With PBEsol, we obtain for Ir16Hf15La8Sr (space group P-4m2, tetragonal) a total spin moment per formula unit of 0.00 μB.
With r²SCAN+rVV10, we obtain for Sn6Zn4MnMgSb3As9 (space group P1, triclinic) (remark: the magnetic order is undecided) a total magnetic moment of 5.00 μB per formula unit.
Calculations on Hf3Ba4O10 (space group I4/mmm, tetragonal) with r2SCAN yield a total spin moment per formula unit of 0.00 μB.
With r2SCAN, we obtain for Fe5Sc3O12 (space group P1) a net moment per formula unit of 15.0 μB.
With PBE, we obtain for Cu2B3PS4 (space group I-4m2) a total magnetic moment per formula unit of 0.00 μB.
With r2SCAN, we obtain for Nb2CoAs (space group P21/m) a magnetic moment of 0.00 μB per formula unit.
Calculations on ZnHf2Ge2As2 (space group P-4m2, tetragonal) with r2SCAN yield a magnetic moment of 0.00 μB/formula unit.
With HSE06, we obtain for Cu2Mn2N (space group P4/mmm, tetragonal) (remark: another spin order may be lower) a net magnetisation per formula unit of 7.94 Bohr magnetons.
With r²SCAN+U, we obtain for Li3V2O5 (space group C2/c) a total magnetic moment of 0.00 μB/formula unit.
With PBEsol+SOC, we obtain for FeCo2 (space group C2/c, monoclinic) (remark: another spin order may be lower) a magnetic moment of 5.56 μB per formula unit.
Calculations on MnN (space group Cm, monoclinic) with r2SCAN yield a magnetic moment of 0.15 μB per formula unit.
Calculations on AlTa2Ti2Sc3B8C2 (space group P-6m2, hexagonal) with r²SCAN+rVV10 yield a magnetic moment per formula unit of 0.00 μB.
Calculations on Gd2BiO2 (space group I4/mmm) with PBEsol+SOC (remark: other calculations of this phase find no net moment) yield a net magnetic moment of 13.87 μB per formula unit.
Calculations on ZrTaSi3S (space group Cmcm) with r2SCAN yield a magnetic moment of 0.00 μB/formula unit.
Calculations on LuYB2O6 (space group R-3, rhombohedral) with r2SCAN yield a net moment of 0.00 μB/formula unit.
With r2SCAN, we obtain for Gd2SiO5 (space group C2/c, monoclinic) a magnetic moment per formula unit of 0.00 μB.
With r²SCAN+D4, we obtain for C6H2O2NBr3 (space group C2/c, monoclinic) a total magnetic moment of 0.00 μB/formula unit.
With r²SCAN+rVV10, we obtain for SnCaN2 (space group I-42d, tetragonal) a magnetic moment of 0.00 μB per formula unit.
Calculations on NiIrCoAl (space group Pmmm, orthorhombic) with LDA yield a magnetic moment per formula unit of 0.43 μB.
With PBE, we obtain for In2NiCo (space group P4/mmm, tetragonal) (remark: another spin order may be lower) a magnetic moment of 0.79 μB per formula unit.
With r2SCAN, we obtain for Be5Fe (space group P-3m1, trigonal) a total spin moment of 2.18 μB per formula unit.
With HSE06+D3(BJ), we obtain for HfZrTiVTe8 (space group Cm) (remark: another spin order may be lower) a total spin moment per formula unit of 1.7 μB.
Calculations on Au4Sr (space group Cmmm, orthorhombic) with r²SCAN+rVV10 yield a total magnetic moment of 0.00 μB per formula unit.
Calculations on α-MnSO4 with r²SCAN+U yield a net moment per formula unit of 0.00 μB.